Computed values

We ran r²SCAN on Rb3AgF7 in P4/mbm, No. 127 and found that its mean Bader basin volume (Rb) is 25.5 Å³, its mean Bader basin volume (Ag) is 10.8 Å³ and its mean Bader basin volume (F) is 15.8 Å³.
We ran r²SCAN on La6RhAg5 in Cmmm and found that its mean Bader basin volume (La) is 24.2 Å³, its mean Bader basin volume (Rh) is 29.8 Å³ and its mean Bader basin volume (Ag) is 29.3 Å³.
We ran r²SCAN on HfNi15Zn4 in P4/mmm and found that its mean Bader basin volume (Hf) is 11.7 Å³, its mean Bader basin volume (Ni) is 11.5 Å³ and its mean Bader basin volume (Zn) is 10.5 Å³.
When Nd3Ni6Si2 in Im-3m is calculated with r²SCAN, the mean Bader basin volume (Nd) is 19.4 Å³, the mean Bader basin volume (Ni) is 13.7 Å³ and the mean Bader basin volume (Si) is 17.0 Å³.
When TiMnRh2 in P4/mmm is calculated with r²SCAN, the mean Bader basin volume (Ti) is 9.0 Å³, the mean Bader basin volume (Mn) is 11.2 Å³ and the mean Bader basin volume (Rh) is 18.9 Å³.
When Bi2O3 in P42/nmc, No. 137 is calculated with r²SCAN, the mean Bader basin volume (Bi) is 20.8 Å³ and the mean Bader basin volume (O) is 14.6 Å³.
When Mo4Zn5 in I4/mmm is calculated with r²SCAN, the mean Bader basin volume (Mo) is 15.8 Å³ and the mean Bader basin volume (Zn) is 13.7 Å³.
When Li8HfO6 in R-3 is calculated with r²SCAN, the mean Bader basin volume (Li) is 2.9 Å³, the mean Bader basin volume (Hf) is 9.9 Å³ and the mean Bader basin volume (O) is 16.4 Å³.